Calculated properties

Q: What does r2SCAN give for TiMo3 (Immm, orthorhombic)?
A: The unit cell volume is 125.0 Å³, the number of atoms in the cell is 8 and the volume per atom is 15.62 Å³.

Q: What does EAM (force field) give for Ti3TaW4 (Cmm2)?
A: The conventional cell volume is 268.4 Å³ and the number of atoms in the cell is 16.